DFT results

irarsite (IrAsS) (space group P213) by r2SCAN+rVV10 → unit cell volume (12 atoms) 194.5 Å³, volume per atom 16.21 Å³
Sc3AlN4 (space group P21/m) by r2SCAN → unit cell volume 171.0 Å³, number of formula units Z 2